Calculated properties

Compound  Symmetry  System  Functional  Remark  Result
orthorhombic Pb5Zn2F14  Cmce, No. 64  element: F, temperature: 800, vacancies: 0  PET-MAD corrected by r2SCAN, by classical dynamics  -  log₁₀ F tracer diffusivity (or upper bound) in the defect-free crystal at 800 K from MD with a DFT-corrected potential -6.18 cm²/s; log σ_ion (or upper bound) for F in the ideal lattice at T = 800 K -0.98 log₁₀ of S/cm; activation energy for F diffusion in the perfect crystal from MD with a DFT-corrected potential 0.71 eV
tetragonal Pb2HgCdF8  P4/mmm, No. 123  element: F, temperature: 800, vacancies: 0  PET-MAD corrected by r2SCAN, by classical dynamics  -  log₁₀ F tracer diffusivity (or upper bound) in the defect-free crystal at 800 K from MD with a DFT-corrected potential -4.90 cm²/s; log σ_ion (or upper bound) for F in the ideal lattice at T = 800 K 0.41 log₁₀ of S/cm; activation energy for F diffusion in the perfect crystal from MD with a DFT-corrected potential 0.27 eV
Na2HfF6  P-1  element: F, temperature: 800, vacancies: 0  PET-MAD corrected by r2SCAN, by classical dynamics  an upper limit, from simulated cells that differ widely  log₁₀ F tracer diffusivity (or upper bound) in the defect-free crystal at 800 K from MD with a DFT-corrected potential -6.01 cm²/s; log σ_ion (or upper bound) for F in the ideal lattice at T = 800 K -0.97 log₁₀ of S/cm